First-principles data

| Formula | Theory | Result |
|---|---|---|
| GaAs0.6875P0.3125/In0.4375Ga0.5625As0.0625P0.9375 on GaAs(001) | HSE06 + SOC | conduction band lineup (second layer measured from the first layer) -0.00168 eV; valence band lineup (first layer measured from the second layer) 0.334 eV; calculated energy gap of the first layer 1.55 eV; calculated energy gap of the second layer 1.88 eV |
| GaN–AlGaN (12.5% Al) heterointerface, (0001) orientation, at the in-plane lattice constant of AlN | HSE06 + SOC | conduction band lineup (second layer measured from the first layer) 0.146 eV; calculated energy gap of the first layer 3.32 eV; calculated energy gap of the second layer 3.58 eV |